AgZnInTe₃ (#8)
functional: r²SCAN+SOC
remark: The undoped crystal's own electrons and holes change the coefficient by 10 μV/K or more up to 10¹⁸ per cm³ at 600 K and up to 10¹⁹ at 900 K, and the second set's often at heavier doping and lower temperature too. Those values hang on the gap, and on giving electrons and holes the same relaxation time. r2SCAN usually makes a gap too narrow. HSE06 gives these bands a gap of 0.87 eV
undoped Seebeck coefficient with scattering by density of states (300 K): -799 μV/K
undoped Seebeck coefficient with scattering by density of states (600 K): -404 μV/K
undoped Seebeck coefficient with scattering by density of states (900 K): -266 μV/K

2H-vanadium disulfide (#194), +1.2% shear strain between [1-100] and [0001]
functional: r²SCAN+rVV10
computed band gap: 0.0 eV